Simulation summary

According to r²SCAN+rVV10, Rb4LiI5 in R-3m has an electron effective mass in the ab plane of 0.35 mₑ and an electron effective mass along c of 0.32 mₑ. According to r²SCAN+rVV10, Rb2KCaBr5 in Immm has an effective mass of electrons along the crystallographic a axis of 0.41 mₑ, an electron effective mass along c of 0.43 mₑ and a me*[010] of 0.46 mₑ. At the DFT-r2SCAN level, KTl₂TmF₆ in P2₁/c shows an electron effective mass at 2° from c* of 0.50 mₑ, an electron effective mass at 2° from the a axis of 0.66 mₑ and a me*[010] of 0.69 mₑ. According to r²SCAN+U, CrCmTeO6 in P-31c has an electron effective mass in the ab plane of 0.50 mₑ and an electron effective mass along c of 0.84 mₑ. According to r²SCAN+rVV10, Cs2NpI4Cl2 in C2/m has an effective mass of electrons along the crystallographic a axis of 9.9 mₑ and a me*[010] of 21 mₑ. At the DFT-r2SCAN level, KMnTiS3 in P-1 shows a me*[010] of 0.47 mₑ and a conduction-band effective mass normal to the (001) plane of 11 mₑ. According to r²SCAN+rVV10, Ag₃PuBr₇ in Cm has a me*[010] of 16 mₑ and a me* at 8° from c of 18 mₑ. At the DFT-r2SCAN level, Sr4N2IF in R-3m shows an electron effective mass in the ab plane of 0.40 mₑ and an electron effective mass along c of 0.34 mₑ. According to DFT-r2SCAN, PbRuF₆ in P1̄ has a me* at 18° from c of 6.8 mₑ, a me* at 25° from b of 10 mₑ and an electron effective mass at 8° from the normal to the bc plane of 15 mₑ. According to DFT-r2SCAN, KNa₂IrO₄ in I4̄ has an electron effective mass in the ab plane of 0.94 mₑ and an electron effective mass along c of 5.0 mₑ. At the DFT-r2SCAN level, K₃LiZr₃S₈ in R3̄m shows an electron effective mass in the ab plane of 0.67 mₑ and an electron effective mass along c of 2.2 mₑ. At the r²SCAN+rVV10 level, Cu₂GaAlTe₄ in I4̄2m shows an electron effective mass in the ab plane of 0.19 mₑ and an electron effective mass along c of 0.28 mₑ. According to r²SCAN+rVV10, MnTh₂Se₅ in C2/c has a me*[010] of 1.5 mₑ, an electron effective mass along c of 2.8 mₑ and an electron effective mass m* parallel to the reciprocal axis a* of 12 mₑ. At the r²SCAN+rVV10 level, Cs₂MgPu₂Se₆ in C2/m shows a me*[010] of 8.8 mₑ and an effective mass of electrons along the crystallographic a axis of 11 mₑ. According to r²SCAN+U, Na2UO3 in C2/m has a me*[010] of 4.0 mₑ and an effective mass of electrons along the crystallographic a axis of 4.1 mₑ. At the r²SCAN+rVV10 level, CsYFeS₃ in P2₁/m shows a me*[010] of 6.2 mₑ and an effective mass of electrons at an angle of 8° to [101] of 17 mₑ. According to r²SCAN+rVV10, C₁₂H₂₂O₄Pb in P1̄ has an electron effective mass at 16° from the a axis of 1.6 mₑ and a me* at 17° from b of 3.1 mₑ. According to r²SCAN+rVV10, Cs₄CdCl₆ in R3̄c has an electron effective mass in the ab plane of 0.53 mₑ and an electron effective mass along c of 0.52 mₑ. According to DFT-r2SCAN, EuRhF₆ in P1̄ has an effective mass of electrons at an angle of 17° to [11̄1̄] of 6.3 mₑ, an effective electron mass at 24° to the b* axis of 12 mₑ and an electron effective mass at 18° from the a axis of 30 mₑ. According to DFT-r2SCAN, NpP₂BrO₈ in P1̄ has an electron effective mass at 9° from the a axis of 1.7 mₑ and an effective electron mass at 12° to the b* axis of 5.1 mₑ. At the DFT-r2SCAN level, BeInPO₄ in Pna2₁ shows an electron effective mass along c of 0.63 mₑ, a me*[010] of 0.92 mₑ and an effective mass of electrons along the crystallographic a axis of 1.5 mₑ. According to DFT-r2SCAN, ZnBeSe₂ in R3m has an electron effective mass in the ab plane of 0.39 mₑ and an electron effective mass along c of 0.28 mₑ. At the r²SCAN+U level, HfVF₆ in C2/m shows an electron effective mass m* parallel to the reciprocal axis a* of 1.3 mₑ, a me*[010] of 1.8 mₑ and an electron effective mass along c of 1.8 mₑ. According to DFT-r2SCAN, Li₂CuF₅ in C2/c has an electron effective mass along c of 3.7 mₑ and a me*[010] of 38 mₑ.